Calculated properties

Experiment gives SiC (3C, F-43m) at ambient pressure a smallest direct gap of 6.0 eV (298 K).
Task: estimate the LDA result for 15R-SiC [R3m] (P = 10 GPa).
Answer: theoretical smallest direct gap 3.221 eV

Task: estimate the HLE16 result for C14H14N4O6 [P-1].
Answer: theoretical smallest direct gap 2.104 eV